| compound | space group | system | method | remark | result |
|---|---|---|---|---|---|
| Li4FeAsO6 | C2 | - | r2SCAN+U | - | hole effective mass along the b axis 4.3 m₀; hole mass along an axis tilted 10° from [101] 5.2 m₀; hole mass along an axis tilted 10° from [10−1] 5.6 m₀ |
| GeAsTeSe glass (atomic ratio Ge:As:Te:Se = 32:20:20:28) | - | - | r2SCAN+rVV10 | a learned potential made the glass; this method failed its lab check; its conductivities tend to be low | Allen–Feldman thermal conductivity κAF at T = 600 K 0.153 W m⁻¹ K⁻¹ |
| Cs2As3 | Fmmm | - | DD-r2SCANH with spin-orbit coupling | - | minimum direct energy gap less the fundamental gap with the dielectric-dependent hybrid DD-r²SCANH 0.11 eV |
| YScO3 | Ibca | substitutional chlorine impurity at the oxygen site, frac. coords [0.12, 0.11, 0.16], Wyckoff symbol 16f | HSE06 | - | FWHM at 300 K of the luminescence from hole capture by a centre of charge 0 0.66 eV |